Computed values

- chalcopyrite CuGaTe2: HSE06 with spin-orbit coupling where it matters, at 300 K m*_DOS,h (HSE06) 0.48 m_0